When wurtzite cuprous chloride (P63mc) is calculated with TPSS, the calculated band gap is 0.86 eV. Experiment gives CuCl (γ) a band gap of 3.4 eV (direct).
We ran revPBE+D3(BJ) on tetragonal CsAuCl3 perovskite (I4/mmm) and found that its hole mass (harmonic mean over directions) is 0.242 m_e.